rev-vdW-DF2 gives PtNi2Te3Se3 in R3 a volume of 21.0 Å3/atom. r2SCAN+rVV10 predicts that the (001) face of CrNbSe<sub>5</sub> in P2<sub>1</sub>/m (terminated by half a plane of Se, with NbSe beneath) has a local magnetic moment of the topmost Cr atoms of 2.84 μ_B.